Simulation summary

1. K6Si2H5S4F (P21): hybrid DFT (HSE06) conventional cell volume 828.0 Å³, number of formula units Z 2
2. AgZnScSe3 (Cm): DFT (r2SCAN) conventional cell volume 311.6 Å³, number of atoms in the cell 12
3. MgZn2O3 (Cc): DFT (r2SCAN) conventional cell volume 283.2 Å³, number of formula units Z 4
4. RuCuZn2 (Fm-3m): DFT (r2SCAN) conventional cell volume (16 atoms) 205.9 Å³
5. Nb3Pt4 (I4/mmm): MACE-MPA-0 (machine-learned potential) conventional cell volume 235.7 Å³, number of formula units Z 2, volume per atom 16.84 Å³
6. hexagonal Na3Bi (P63/mmc): DFT-LDA conventional cell volume (Z = 2) 231.0 Å³, volume per atom 28.88 Å³
7. Ga7Ti8VF48 (P-1): r2SCAN+U conventional cell volume (Z = 1) 809.0 Å³
8. Y2C electride: DFT (PBEsol) conventional cell volume (hexagonal axes, Z = 3) 200.8 Å³
9. Hf3AuCu2Zn3 (P-62m): TM conventional cell volume (Z = 1) 144.5 Å³
10. TaNb3V2C6 (C2/m): PET-MAD-S 1.6 (machine-learned potential) conventional cell volume (24 atoms) 253.2 Å³
11. MgHg2Be2Te5 (R3m): DFT (PBEsol) conventional cell volume (hexagonal axes, Z = 6) 1751 Å³
12. BaNi2Sb2 (I4/mmm): BEEF-vdW conventional cell volume 235.2 Å³, number of formula units Z 2
13. bytízite (Cu3SbSe3): DFT (r2SCAN) conventional cell volume 580.4 Å³, number of atoms in the cell 28
14. beta-AgI (P63mc): PBE+SOC conventional cell volume (Z = 2) 149.1 Å³
15. Y3TaO7 (Cmcm): DFT (PBEsol) conventional cell volume 570.9 Å³, number of atoms in the cell 44
16. KAgAcScSe4 (P2/m): r2SCAN+SOC conventional cell volume 219.8 Å³, number of atoms in the cell 8, volume per atom 27.48 Å³